First-principles data

- PbMgCoF6 (No. 163): HSE calculated minimum direct band gap 5.08 eV, calculated electronic band gap Eg with SOC included 5.01 eV
- MgTaNbO6 (No. 163): HSE calculated minimum direct band gap 5.00 eV, calculated electronic band gap Eg with SOC included 4.80 eV, calculated direct band gap with SOC 5.00 eV
- LiSrWF8 (No. 82): HSE calculated minimum direct band gap 3.50 eV
- TlZnPdF6 (Imma): r²SCAN calculated minimum direct band gap 0.95 eV, calculated electronic band gap Eg with SOC included 0.94 eV
- CsYMgSe3 (No. 63): HSE calculated minimum direct band gap 3.39 eV, calculated electronic band gap Eg with SOC included 3.19 eV, calculated direct band gap with SOC 3.29 eV
- ZnIn2SnO6 (No. 146): HSE calculated minimum direct band gap 3.07 eV, calculated electronic band gap Eg with SOC included 3.04 eV, density ρ 7.03 g/cm3, formation energy with respect to competing phases 45 meV/atom
- Ti4V2O9 (No. 9): HSE calculated minimum direct band gap 1.62 eV
- InTa3(PO4)6 (Pc): HSE calculated minimum direct band gap 5.52 eV, calculated electronic band gap Eg with SOC included 5.39 eV, calculated direct band gap with SOC 5.44 eV
- InPaO3 (R3m), no spin: r2SCANh calculated minimum direct band gap 2.92 eV, density ρ 7.92 g/cm3
- Al4Rh2O9 (P-3c1): HSE calculated minimum direct band gap 3.96 eV, calculated electronic band gap Eg with SOC included 3.90 eV, density ρ 5.54 g/cm3, formation energy with respect to competing phases 60 meV/atom
- Si3P2 (No. 12): HSE calculated minimum direct band gap 2.01 eV, density ρ 2.13 g/cm3, formation energy with respect to competing phases 32 meV/atom
- Cu2HfSeS2 (C2/m): r²SCAN calculated minimum direct band gap 1.07 eV, calculated electronic band gap Eg with SOC included 0.90 eV